DFT results

Crystal & Space group & expt. & Method & Lattice vibrational entropy at 50 K [J/(mol K)] & Lattice vibrational entropy at 100 K [J/(mol K)] & Lattice vibrational entropy at 200 K [J/(mol K)] & Lattice vibrational entropy at 298 K [J/(mol K)] & Lattice vibrational entropy at 600 K [J/(mol K)] & Lattice vibrational entropy at 1000 K [J/(mol K)] \\
\hline
tetragonal AsLiMn & P4/nmm & - & DFT-r2SCAN & 6.6 & 24.9 & 60.3 & 86.1 & 135.9 & 173.4 \\
hexagonal AlC₂Cr₂Ti & P6₃/mmc & - & DFT-r2SCAN & 1.8 & 14.4 & 56.4 & 95.4 & 183.6 & 256.2 \\
monoclinic IrS₄ & P2₁/c & - & r2SCAN+rVV10 & 11.0 & 35.0 & 86.5 & 126.5 & 207.5 & 269.5 \\
BaSnO2 & P21/c & - & DFT-r2SCAN & 18.8 & 48.8 & 95.6 & 128.8 & 193.6 & 243.6 \\
CsPrZnTe3 & Cmcm & - & r2SCAN+rVV10 & 62.4 & 137.4 & 232.2 & 290.4 & 393.6 & 469.8 \\
trigonal FeH₆MgRb₂ & P3̄m1 & - & DFT-r2SCAN & 29 & 70 & 130 & 176 & 287 & 393 \\
tetragonal Ca₂Ge₇O₁₆ & P4̄b2 & - & DFT-r2SCAN & 22 & 92 & 265 & 420 & 775 & 1075 \\
monoclinic CaFeLaNiO₆ & Pc & - & r2SCAN+U & 10 & 45 & 130 & 204 & 359 & 482 \\
monoclinic CrNO & C2/m & - & DFT-r2SCAN & 0.6 & 3.9 & 18.3 & 34.8 & 75.6 & 111.0 \\
GaF3 & Cmcm & GaF3 (R-3c): standard entropy = 96 J/(mol K) (298.15 K) & DFT-r2SCAN & 4.8 & 20.4 & 56.0 & 85.2 & 147.2 & 196.4 \\
cubic Ba₂CaFeO₆ & Fm3̄m & - & r2SCAN+U & 20 & 69 & 166 & 244 & 401 & 525 \\
Cr23C6-type B₆Co₂₃ & - & - & DFT-r2SCAN & 32 & 162 & 450 & 679 & 1140 & 1499 \\
rhombohedral In₄MgMnSe₈ & R3m & - & r2SCAN+rVV10 & 80 & 213 & 412 & 543 & 781 & 958 \\
tetragonal Ge₂Mn₂Th & I4/mmm & - & DFT-r2SCAN & 16.5 & 57.5 & 125.0 & 170.5 & 255.0 & 318.5 \\
cubic CoGeMnRh & F4̄3m & - & DFT-r2SCAN & 6.4 & 31.2 & 81.2 & 116.8 & 183.6 & 234.0 \\
monoclinic S₆Sb₃Y & P2₁/m & - & r2SCAN+rVV10 & 46 & 121 & 248 & 336 & 504 & 630 \\